DFT results

formula  space group  functional  I_IR of the most intense line [km/mol per formula unit]  total IR intensity per unit volume [km/mol per Å³]  IR intensity ratio I_max/ΣI [%]  maximum phonon frequency ω_max at the Gamma point (no NAC) [cm⁻¹]
tetragonal Sr2AgInP2H2  P-4m2, No. 115  r²SCAN  5509  82.53  43  899